With HSE06+SOC, we obtain for Ba₂YInTe₅ [Cmc2₁, No. 36] an intrinsic σ/τ at 600 K of 5.4e-05 ×10¹⁸ per Ω m s and an intrinsic σ/τ at 900 K of 0.0042 ×10¹⁸ per Ω m s.
With r2SCAN+SOC, we obtain for Sr₃Ga₂As₄ [C2/c, No. 15] an intrinsic σ/τ at 600 K of 0.00014 ×10¹⁸ per Ω m s and an intrinsic σ/τ at 900 K of 0.0082 ×10¹⁸ per Ω m s.
With HSE06+SOC, we obtain for Cd4TeS3 [R3m] an intrinsic σ/τ at room temperature of 0.00097 ×10¹⁸ per Ω m s, an intrinsic σ/τ at 600 K of 0.079 ×10¹⁸ per Ω m s and an intrinsic σ/τ at 900 K of 0.41 ×10¹⁸ per Ω m s.
With r2SCAN+SOC, we obtain for Ag₃SbSe₄ [I-42m, No. 121] (remark: The undoped crystal's own electrons and holes change the coefficient by 10 μV/K or more up to 10¹⁹ per cm³ at 300 K, up to 10²⁰ at 600 K and up to 10²⁰ at 900 K, and the second set's often at heavier doping and lower temperature too. Those values, of which some even have their sign reversed, hang on the gap, and on giving electrons and holes the same relaxation time. r2SCAN can close a real gap. HSE06 gives these bands a gap of 0.45 eV) a ratio of a-axis electrical conductivity to relaxation time at room temperature without doping of 0.55 ×10¹⁸ per Ω m s, a ratio of a-axis electrical conductivity to relaxation time at 600 K without doping of 1.6 ×10¹⁸ per Ω m s, a ratio of a-axis electrical conductivity to relaxation time at 900 K without doping of 3.4 ×10¹⁸ per Ω m s, an intrinsic σ/τ along c at room temperature of 0.54 ×10¹⁸ per Ω m s, an intrinsic σ/τ along c at 600 K of 1.6 ×10¹⁸ per Ω m s and an intrinsic σ/τ along c at 900 K of 3.2 ×10¹⁸ per Ω m s.
Calculations on Pb₂Te₃ [C2/c, No. 15] with r2SCAN+SOC (remark: The undoped crystal's own electrons and holes change the coefficient by 10 μV/K or more up to 10¹⁸ per cm³ at 300 K, up to 10¹⁹ at 600 K and up to 10²⁰ at 900 K, and the second set's often at heavier doping and lower temperature too. Those values hang on the gap, and on giving electrons and holes the same relaxation time. r2SCAN usually makes a gap too narrow. HSE06 gives these bands a gap of 0.42 eV) yield a σ3/τ (undoped, 300 K) of 0.0078 ×10¹⁸ per Ω m s, a σ3/τ (undoped, 600 K) of 0.41 ×10¹⁸ per Ω m s and a σ3/τ (undoped, 900 K) of 1.9 ×10¹⁸ per Ω m s.
Calculations on LiCaSb [Pnma, No. 62] with r2SCAN+SOC (remark: The undoped crystal's own electrons and holes change the coefficient by 10 μV/K or more up to 10¹⁸ per cm³ at 900 K, and the second set's often at heavier doping and lower temperature too. Those values hang on the gap, and on giving electrons and holes the same relaxation time. r2SCAN usually makes a gap too narrow. HSE06 gives these bands a gap of 1.06 eV) yield an intrinsic σ/τ at 600 K of 0.0011 ×10¹⁸ per Ω m s and an intrinsic σ/τ at 900 K of 0.036 ×10¹⁸ per Ω m s.
Calculations on Sn4SeS3 [Pm] with HSE06+SOC yield an intrinsic σ/τ at 600 K of 0.00039 ×10¹⁸ per Ω m s and an intrinsic σ/τ at 900 K of 0.016 ×10¹⁸ per Ω m s.
Calculations on SiAsTe₃ [R-3, No. 148] with r2SCAN+SOC (remark: The undoped crystal's own electrons and holes change the coefficient by 10 μV/K or more up to 10¹⁸ per cm³ at 600 K and up to 10¹⁹ at 900 K, and the second set's often at heavier doping and lower temperature too. Those values hang on the gap, and on giving electrons and holes the same relaxation time. r2SCAN usually makes a gap too narrow. HSE06 gives these bands a gap of 0.89 eV) yield an intrinsic σ/τ at 600 K of 0.011 ×10¹⁸ per Ω m s and an intrinsic σ/τ at 900 K of 0.18 ×10¹⁸ per Ω m s.
With r2SCAN+SOC, we obtain for Ti3Ni4Sb4 [I-42m] (remark: The undoped crystal's own electrons and holes change the coefficient by 10 μV/K or more up to 10¹⁸ per cm³ at 600 K and up to 10²⁰ at 900 K, and the second set's often at heavier doping and lower temperature too. Those values, of which some even have their sign reversed, hang on the gap, and on giving electrons and holes the same relaxation time. HSE06 gives these bands a gap of 0.81 eV) an intrinsic σ/τ at 600 K of 0.014 ×10¹⁸ per Ω m s and an intrinsic σ/τ at 900 K of 0.26 ×10¹⁸ per Ω m s.
With r2SCAN+SOC, we obtain for layered lithium niobite a ratio of a-axis electrical conductivity to relaxation time at 900 K without doping of 0.00019 ×10¹⁸ per Ω m s.
Calculations on SrCuP [P6₃/mmc, No. 194] with HSE06+SOC yield a ratio of a-axis electrical conductivity to relaxation time at room temperature without doping of 0.0045 ×10¹⁸ per Ω m s, a ratio of a-axis electrical conductivity to relaxation time at 600 K without doping of 0.37 ×10¹⁸ per Ω m s, a ratio of a-axis electrical conductivity to relaxation time at 900 K without doping of 2.1 ×10¹⁸ per Ω m s, an intrinsic σ/τ along c at room temperature of 0.00095 ×10¹⁸ per Ω m s, an intrinsic σ/τ along c at 600 K of 0.079 ×10¹⁸ per Ω m s and an intrinsic σ/τ along c at 900 K of 0.44 ×10¹⁸ per Ω m s.
Calculations on Na2PdP2O7 [C2/c] with r2SCAN+SOC (remark: The holes are so heavy that they may hop rather than move in bands, which the calculation assumes) yield an intrinsic σ/τ at 900 K of 5.5e-05 ×10¹⁸ per Ω m s.
Calculations on ErPdSb [F-43m, No. 216] with r2SCAN+SOC (remark: The undoped crystal's own electrons and holes change the coefficient by 10 μV/K or more up to 10¹⁸ per cm³ at 300 K, up to 10¹⁹ at 600 K and up to 10²⁰ at 900 K, and the second set's often at heavier doping and lower temperature too. Those values hang on the gap, and on giving electrons and holes the same relaxation time. In the DFT code and without spin-orbit coupling, HSE06 gives these bands a gap of 0.43 eV) yield an intrinsic σ/τ at room temperature of 0.067 ×10¹⁸ per Ω m s, an intrinsic σ/τ at 600 K of 1.3 ×10¹⁸ per Ω m s and an intrinsic σ/τ at 900 K of 4.3 ×10¹⁸ per Ω m s.
With HSE06+SOC, we obtain for P₂TeSe₆ [R3, No. 146] an intrinsic σ/τ at 900 K of 0.00067 ×10¹⁸ per Ω m s.
Calculations on o-silicon phosphide with r2SCAN+SOC yield a ratio of a-axis electrical conductivity to relaxation time at 900 K without doping of 0.0028 ×10¹⁸ per Ω m s, an undoped conductivity σ along lattice vector b divided by scattering time τ at 900 K of 0.0017 ×10¹⁸ per Ω m s and an intrinsic σ/τ along c at 900 K of 0.0012 ×10¹⁸ per Ω m s.
Calculations on AgBSe2 [P-1] with HSE06+SOC yield an intrinsic σ/τ at 900 K of 0.00023 ×10¹⁸ per Ω m s.
With r2SCAN+SOC, we obtain for LaInS₃ [Pnma, No. 62] (remark: The undoped crystal's own electrons and holes change the coefficient by 10 μV/K or more up to 10¹⁸ per cm³ at 900 K, and the second set's often at heavier doping and lower temperature too. Those values hang on the gap, and on giving electrons and holes the same relaxation time. r2SCAN usually makes a gap too narrow. HSE06 gives these bands a gap of 1.79 eV) a ratio of a-axis electrical conductivity to relaxation time at 900 K without doping of 0.0028 ×10¹⁸ per Ω m s, an undoped conductivity σ along lattice vector b divided by scattering time τ at 900 K of 0.0062 ×10¹⁸ per Ω m s and an intrinsic σ/τ along c at 900 K of 0.0013 ×10¹⁸ per Ω m s.
With r2SCAN+SOC, we obtain for BaSrMgAsP [Cmc2₁, No. 36] an intrinsic σ/τ at 600 K of 2.8e-05 ×10¹⁸ per Ω m s and an intrinsic σ/τ at 900 K of 0.0029 ×10¹⁸ per Ω m s.
Calculations on Sr2Ca2Bi2O [I4/mmm] with r2SCAN+SOC (remark: The undoped crystal's own electrons and holes change the coefficient by 10 μV/K or more up to 10¹⁸ per cm³ at 900 K, and the second set's often at heavier doping and lower temperature too. Those values hang on the gap, and on giving electrons and holes the same relaxation time. r2SCAN usually makes a gap too narrow. HSE06 gives these bands a gap of 0.75 eV) yield an intrinsic σ/τ at room temperature of 8.7e-06 ×10¹⁸ per Ω m s, an intrinsic σ/τ at 600 K of 0.0088 ×10¹⁸ per Ω m s and an intrinsic σ/τ at 900 K of 0.11 ×10¹⁸ per Ω m s.
With r2SCAN+SOC, we obtain for SrCaMgAs₂ [Cmc2₁, No. 36] a ratio of a-axis electrical conductivity to relaxation time at 600 K without doping of 2.5e-05 ×10¹⁸ per Ω m s, a ratio of a-axis electrical conductivity to relaxation time at 900 K without doping of 0.0029 ×10¹⁸ per Ω m s, an undoped conductivity σ along lattice vector b divided by scattering time τ at 600 K of 7.4e-06 ×10¹⁸ per Ω m s, an undoped conductivity σ along lattice vector b divided by scattering time τ at 900 K of 0.00081 ×10¹⁸ per Ω m s, an intrinsic σ/τ along c at 600 K of 1.9e-05 ×10¹⁸ per Ω m s and an intrinsic σ/τ along c at 900 K of 0.0019 ×10¹⁸ per Ω m s.
With HSE06+SOC, we obtain for SrCaZnAs2 [Cmc21] an intrinsic σ/τ at 600 K of 2.2e-05 ×10¹⁸ per Ω m s and an intrinsic σ/τ at 900 K of 0.0024 ×10¹⁸ per Ω m s.
Calculations on CoSc₇Cl₁₂ [R-3, No. 148] with HSE06+SOC (remark: The electrons are so heavy that they may hop rather than move in bands, which the calculation assumes) yield an intrinsic σ/τ at 600 K of 0.032 ×10¹⁸ per Ω m s and an intrinsic σ/τ at 900 K of 0.29 ×10¹⁸ per Ω m s.
With r2SCAN+SOC, we obtain for Ca₃AsP [P2₁/c, No. 14] (remark: The undoped crystal's own electrons and holes change the coefficient by 10 μV/K or more up to 10¹⁸ per cm³ at 900 K, and the second set's often at heavier doping and lower temperature too. Those values hang on the gap, and on giving electrons and holes the same relaxation time. r2SCAN usually makes a gap too narrow. HSE06 gives these bands a gap of 1.48 eV) an intrinsic σ/τ at 600 K of 2.7e-05 ×10¹⁸ per Ω m s and an intrinsic σ/τ at 900 K of 0.0032 ×10¹⁸ per Ω m s.
With r2SCAN+SOC, we obtain for Cu2CdSiSe4 [I-42m] (remark: The undoped crystal's own electrons and holes change the coefficient by 10 μV/K or more up to 10¹⁹ per cm³ at 900 K, and the second set's often at heavier doping and lower temperature too. Those values hang on the gap, and on giving electrons and holes the same relaxation time. r2SCAN usually makes a gap too narrow. HSE06 gives these bands a gap of 1.45 eV) a ratio of a-axis electrical conductivity to relaxation time at 600 K without doping of 0.0050 ×10¹⁸ per Ω m s, a ratio of a-axis electrical conductivity to relaxation time at 900 K without doping of 0.10 ×10¹⁸ per Ω m s, an intrinsic σ/τ along c at 600 K of 0.0051 ×10¹⁸ per Ω m s and an intrinsic σ/τ along c at 900 K of 0.099 ×10¹⁸ per Ω m s.
With r2SCAN+SOC, we obtain for Hg4TeS3 [Pmn21] (remark: The undoped crystal's own electrons and holes change the coefficient by 10 μV/K or more up to 10¹⁹ per cm³ at 300 K, up to 10²⁰ at 600 K and up to 10²⁰ at 900 K, and the second set's often at heavier doping and lower temperature too. Those values, of which some even have their sign reversed, hang on the gap, and on giving electrons and holes the same relaxation time. r2SCAN usually makes a gap too narrow) an intrinsic σ/τ at room temperature of 0.70 ×10¹⁸ per Ω m s, an intrinsic σ/τ at 600 K of 1.8 ×10¹⁸ per Ω m s and an intrinsic σ/τ at 900 K of 3.2 ×10¹⁸ per Ω m s.
With r2SCAN+SOC, we obtain for HfPtSi [Pnma, No. 62] (remark: The undoped crystal's own electrons and holes change the coefficient by 10 μV/K or more up to 10²⁰ per cm³ at 300 K, up to 10²¹ at 600 K and up to 10²¹ at 900 K, and the second set's often at heavier doping and lower temperature too. Those values, of which some even have their sign reversed, hang on the overlap, and on giving electrons and holes the same relaxation time. HSE06 gives these bands no gap) an intrinsic σ/τ along c at room temperature of 11 ×10¹⁸ per Ω m s, an intrinsic σ/τ along c at 600 K of 19 ×10¹⁸ per Ω m s and an intrinsic σ/τ along c at 900 K of 26 ×10¹⁸ per Ω m s.
With r2SCAN+SOC, we obtain for HfTi₂Ni₃PdAs₄ [Pm, No. 6] (remark: The undoped crystal's own electrons and holes change the coefficient by 10 μV/K or more up to 10²⁰ per cm³ at 300 K, up to 10²¹ at 600 K and up to 10²¹ at 900 K, and the second set's often at heavier doping and lower temperature too. Those values, of which some even have their sign reversed, hang on the overlap, and on giving electrons and holes the same relaxation time. r2SCAN can close a real gap. HSE06 gives these bands no gap) a σ/τ (undoped, best-conducting axis, 300 K) of 24 ×10¹⁸ per Ω m s, a σ/τ (undoped, best-conducting axis, 600 K) of 32 ×10¹⁸ per Ω m s, a σ/τ (undoped, best-conducting axis, 900 K) of 41 ×10¹⁸ per Ω m s, an undoped electrical conductivity over relaxation time along the second principal axis at room temperature of 9.7 ×10¹⁸ per Ω m s, an undoped electrical conductivity over relaxation time along the second principal axis at 600 K of 14 ×10¹⁸ per Ω m s and an undoped electrical conductivity over relaxation time along the second principal axis at 900 K of 18 ×10¹⁸ per Ω m s.
Calculations on Ag4CdGe2S7 [Cc] with r2SCAN+SOC (remark: The undoped crystal's own electrons and holes change the coefficient by 10 μV/K or more up to 10¹⁸ per cm³ at 900 K, and the second set's often at heavier doping and lower temperature too. Those values hang on the gap, and on giving electrons and holes the same relaxation time. r2SCAN usually makes a gap too narrow. HSE06 gives these bands a gap of 1.85 eV) yield an intrinsic σ/τ at 900 K of 0.0084 ×10¹⁸ per Ω m s.
With r2SCAN+SOC, we obtain for TaNiP [Pnma, No. 62] (remark: The undoped crystal's own electrons and holes change the coefficient by 10 μV/K or more up to 10²¹ per cm³ at 300 K, up to 10²¹ at 600 K and up to 10²¹ at 900 K, and the second set's often at heavier doping and lower temperature too. Those values hang on the overlap, and on giving electrons and holes the same relaxation time. r2SCAN can close a real gap. HSE06 gives these bands no gap) a ratio of a-axis electrical conductivity to relaxation time at room temperature without doping of 63 ×10¹⁸ per Ω m s, a ratio of a-axis electrical conductivity to relaxation time at 600 K without doping of 80 ×10¹⁸ per Ω m s, a ratio of a-axis electrical conductivity to relaxation time at 900 K without doping of 100 ×10¹⁸ per Ω m s, an undoped conductivity σ along lattice vector b divided by scattering time τ at room temperature of 56 ×10¹⁸ per Ω m s, an undoped conductivity σ along lattice vector b divided by scattering time τ at 600 K of 70 ×10¹⁸ per Ω m s and an undoped conductivity σ along lattice vector b divided by scattering time τ at 900 K of 85 ×10¹⁸ per Ω m s.
Calculations on MgCdTe₂ [P3m1, No. 156] with r2SCAN+SOC (remark: The undoped crystal's own electrons and holes change the coefficient by 10 μV/K or more up to 10¹⁸ per cm³ at 900 K, and the second set's often at heavier doping and lower temperature too. Those values hang on the gap, and on giving electrons and holes the same relaxation time. r2SCAN usually makes a gap too narrow. HSE06 gives these bands a gap of 1.52 eV) yield an intrinsic σ/τ at 600 K of 4e-05 ×10¹⁸ per Ω m s and an intrinsic σ/τ at 900 K of 0.0048 ×10¹⁸ per Ω m s.
With HSE06+SOC, we obtain for antifluorite dicalcium stannide an intrinsic σ/τ at 600 K of 0.0021 ×10¹⁸ per Ω m s and an intrinsic σ/τ at 900 K of 0.080 ×10¹⁸ per Ω m s.
Calculations on RhSnSbO6 [P42nm] with r2SCAN+SOC (remark: The undoped crystal's own electrons and holes change the coefficient by 10 μV/K or more up to 10¹⁸ per cm³ at 900 K, and the second set's often at heavier doping and lower temperature too. Those values hang on the gap, and on giving electrons and holes the same relaxation time. r2SCAN usually makes a gap too narrow. HSE06 gives these bands a gap of 2.65 eV; The holes are so heavy that they may hop rather than move in bands, which the calculation assumes) yield an intrinsic σ/τ at 900 K of 0.0066 ×10¹⁸ per Ω m s.